Computed values

Compound, Symmetry, Functional, Remark, Result
PbSn2Mg2Te5, I4mm, DFT-PBEsol, -, unit cell volume 596.0 Å³; number of atoms in the cell 20
Mg3MoN4, Pmn21, DFT-HSE06, -, unit cell volume (Z = 2) 203.5 Å³
monoclinic AlGaO8P2, Cm, DFT-r2SCAN, doubtful: two programs disagree under PBEsol, unit cell volume 261.0 Å³; number of formula units Z 2; volume per atom 10.88 Å³
monoclinic Au2IrLa4Rh3, Cm, SevenNet-0 (machine-learned potential), -, unit cell volume (Z = 2) 479.4 Å³
monoclinic InNi2Sb, P2_1, DFT-PBEsol, -, unit cell volume (Z = 2) 129.1 Å³
HfCuSi, P63/mmc, DFT-PBEsol, -, unit cell volume (Z = 2) 90.60 Å³; volume per atom 15.10 Å³
monoclinic Ba2S6Y3, C2/m, r2SCAN+rVV10, -, unit cell volume (22 atoms) 603.0 Å³
monoclinic Cd3MgP8Si4, Cc, HSEsol, -, unit cell volume (64 atoms) 1329 Å³